crystal	symmetry	method	phonon heat capacity at 298 K in the harmonic approximation (r2SCAN+U) [J/(mol K)]	experiment
BeAl2TiO6	Pnma	r2SCAN+U, harmonic, at constant volume	158	-
α-molybdenum(VI) oxide (MoO3)	-	r2SCAN+U+rVV10, harmonic, at constant volume	71.6	heat capacity = 74.98 J/(mol K) (298 K)